C$_5$H$_9$LiO$_2$ (No. 14) by r2SCAN+rVV10 -> shear modulus G 6.1 GPa, E-modulus 15.8 GPa, Poisson's coefficient ν 0.30, ρ$_{calc}$ 1.25 g/cm³, bulk modulus 12.7 GPa, universal elastic anisotropy index 0.88
3C-SiC (F-43m), on the r2SCAN structure by HSE06 (remark: on the structure from r²SCAN, of the electrons alone, at long wavelengths) -> refractive index n 2.53, n$_{max}$ − n$_{min}$ 0.000 [lab value: refractive index = 2.65 (cubic, at 589 nm); SiC (moissanite, P63mc): size of the birefringence = 0.043 (synthetic)]
L12 InZr$_3$ by r2SCAN -> SC gap 0.069 meV, London penetration length 63 nm, coherence length 900 nm, γ (with electron-phonon mass enhancement) 8.9 mJ/(K² mol of formula units), Fermi-level density of states g(E$_F$) summed over spin 0.66 per eV per atom, ħω_p 3.8 eV
ferroelectric orthorhombic HfO$_2$, complex of La substituting for Hf and Si substituting for Hf by r2SCAN (remark: the host may rearrange around La_Hf–Si_Hf(+2); the host may rearrange around La_Hf(+1)) -> pair binding energy (positive means attraction) for ($\mathrm{La_{Hf}}$-$\mathrm{Si_{Hf}}$)$^{+2}$ from $\mathrm{La_{Hf}}^{+1}$ + $\mathrm{Si_{Hf}}^{+1}$ 0.54 eV
LiBF4 (P3121) by r2SCAN (remark: signs depend on the cell's orientation) -> electro-optic coefficient r$_{41}$ 0.06 pm/V, electro-optic coefficient r$_{11}$ -0.05 pm/V
PbZrSr$_2$O$_6$ (No. 12) by r2SCAN -> V/N 14.3 Å3/atom
Cs$_6$IBr$_5$ (No. 12) by r2SCAN+rVV10 -> zz component of the I electric-field-gradient tensor in its principal axis system -0.53 ×10²¹ V/m², EFG asymmetry parameter η at the I site 0.02, modulus of the iodine nuclear quadrupole coupling e²Qq/h 8.81 MHz, highest I NQR frequency 2.64 MHz
C2H5N3OS (P21/c) by r2SCAN+rVV10 -> ΔE$_f$ -0.27 eV/atom
Pt$_2$Eu$_5$ (No. 15) by r2SCAN (remark: metallic, and in good metals electrons carry most of the heat) -> B/G ratio 2.31, speed of longitudinal sound waves 2.52 km s⁻¹, S-wave velocity V$_S$ 1.32 km s⁻¹, v$_m$ 1.48 km s⁻¹, T$_D$ 140 K, minimum lattice thermal conductivity κ$_{min}$ 0.29 W/mK
ordered SrZr$_{0.5}$Ti$_{0.5}$O$_3$ (No. 87), (100) facet, O-terminated, with O and Sr$_2$ZrTiO$_2$ beneath, from the bulk band edges by r2SCAN -> surface EA 3.22 eV
K$_5$Rb$_2$O$_2$Br$_3$ (No. 139) by r2SCAN+rVV10 shifted to the HSE06 gap -> n$_o$(589 nm) 1.69, real part of the refractive index for E ∥ c at 589 nm 1.73
EuBS$_3$O$_{12}$ (No. 15) by r2SCAN -> E_above_hull 0.0 meV/atom, cohesive energy 4.91 eV/atom, ρ$_{calc}$ 3.43 g/cm³
In$_2$ZnTe$_4$ (No. 111), free carriers (electrons) by HSE06 + spin-orbit coupling -> S at carrier concentration 1e+18 cm⁻³ and T = 900 K -560 μV/K, S at carrier concentration 1e+19 cm⁻³ and T = 900 K -364 μV/K, S at carrier concentration 1e+20 cm⁻³ and T = 900 K -183 μV/K
I-42m Ag2ZnSnS4(001) on Pnma NaMgF3(010) by r2SCAN+rVV10 -> ideal work of separation 0.506 J/m², d$_{min}$ (film–substrate) 2.39 angstrom, interface dipole 0.144 eV
C$_6$H$_8$CuN$_6$O$_8$ (No. 14) by r2SCAN+rVV10 -> shortest N–H bond length 1.01 angstrom, shortest O–N bond length 1.25 angstrom, shortest C–O bond length 1.27 angstrom, shortest C–N bond length 1.32 angstrom, shortest Cu–O bond length 1.90 angstrom
a-Ge$_{0.25}$Te$_{0.525}$S$_{0.225}$ by r2SCAN+D3 (remark: a learned potential made the glass) -> energy of formation -0.050 eV/atom
CrFeRb$_4$O$_8$ (No. 31) by r2SCAN+U -> ρ$_{calc}$ 3.73 g/cm³, E$_{hull}$ (compound itself excluded from the hull) 30 meV/atom
Ta$_2$K$_3$AsS$_{11}$ (No. 9), (110) facet, S-terminated, with KAsS beneath, from the bulk band edges by r2SCAN -> surface ionisation energy 5.62 eV
NiV$_2$N$_2$H$_6$O$_6$ (No. 62) by r2SCAN+U -> site-projected magnetic moment of Ni 1.69 Bohr magnetons, site-projected magnetic moment of V 0.04 Bohr magnetons
Si$_{1-x}$Ge$_x$ (x = 0.3125)/Si$_{1-x}$Ge$_x$ (x = 0.125) heterojunction (substrate: Si(110)) by HSE06 + spin-orbit coupling -> conduction band lineup (Si$_{0.875}$Ge$_{0.125}$ measured from Si$_{0.6875}$Ge$_{0.3125}$) -0.0335 eV, valence band lineup (Si$_{0.6875}$Ge$_{0.3125}$ measured from Si$_{0.875}$Ge$_{0.125}$) 0.202 eV, theoretical energy gap of Si$_{0.6875}$Ge$_{0.3125}$ 0.848 eV, theoretical energy gap of Si$_{0.875}$Ge$_{0.125}$ 1.02 eV
YbCaH$_2$Cl$_2$ (No. 99), at 600 kelvin by r2SCAN -> cubic anharmonic force as a percentage of the harmonic force at classical thermal displacements 26, percentage contribution of four-phonon processes to the scattering of heat-carrying phonons 17, percent of lattice heat conduction due to interband phonon tunneling 14
ordered Hf$_{0.5}$Ti$_{0.5}$O$_2$ (No. 2), Ti vacancy, growth conditions giving the lowest defect formation energy by r2SCAN with HSE06 band edges -> formation energy (charge +1, Fermi level at VBM) 5.29 eV, formation energy (charge -1, Fermi level at VBM) 8.21 eV, formation energy (charge -2, Fermi level at VBM) 10.11 eV, formation energy (charge -3, Fermi level at VBM) 12.41 eV, formation energy (charge -4, Fermi level at VBM) 14.40 eV
DyCrTeO6 (P-31c) by PBEsol+DMFT at 600 K (remark: 4f levels left out) -> relative spectral weight of the magnetic ions at the poorer edge of that gap 38 %
AlLuO$_3$ perovskite by r2SCAN -> energy of the self-trapped electron level below the conduction band edge 1.82 eV, self-trapping energy of the electron polaron 0.49 eV, depth of the self-trapped electron level on Lu 1.82 eV
ScSiTe$_3$ (No. 162), Sc vacancy by HSE06 (remark: further charges may be stable) -> charge-state transition level (-3/-2) referenced to the VBM 1.22 eV, charge-state transition level (-3/-2) under the CBM 0.02 eV
C$_7$H$_9$LiO$_9$S (No. 2) by r2SCAN+rVV10 -> electron effective mass m* 7.40 m_0
Cd$_3$CuCl$_8$ (No. 12) by r2SCAN+rVV10 -> valence-band density-of-states effective mass 3.9 m_0, N$_v$ at room temperature 1.9e+20 per cm³, VB1–VB2 splitting in the spin channel of the VBM 0.38 eV
GaAuSe$_2$ (No. 9), at 300 kelvin by r2SCAN+rVV10 -> cubic anharmonic force as a percentage of the harmonic force at classical thermal displacements 20, percentage contribution of four-phonon processes to the scattering of heat-carrying phonons 27, percent of lattice heat conduction due to interband phonon tunneling 7
NbMnFeSn (F-43m) by HSE06 -> lowest zone-center optical phonon frequency (negative if imaginary) 188.8 cm-1
Al$_3$PdCa (No. 62) by r2SCAN -> CIE L* 79, CIELAB a* 0.00, b* value 0.00, metric chroma C*$_{ab}$ 1
glaserite-type V$_2$YK$_3$O$_8$, positive charge carriers (holes) by HSE06 + spin-orbit coupling -> S at carrier concentration 1e+18 cm⁻³ and T = 300 K 761 μV/K, S at carrier concentration 1e+19 cm⁻³ and T = 300 K 562 μV/K, S at carrier concentration 1e+20 cm⁻³ and T = 300 K 365 μV/K, S at carrier concentration 1e+21 cm⁻³ and T = 300 K 171 μV/K
Sn$_3$ScLa$_{12}$ (No. 123) by r2SCAN -> ΔE$_f$ -0.39 eV/atom